Calculated properties

Within DFT-r2SCAN, SbNO [Cc] is found to have a mean electronic dielectric constant ε$_∞$ of 3.906 and a long-wavelength refractive index n$_∞$ averaged over polarisation directions of 1.976.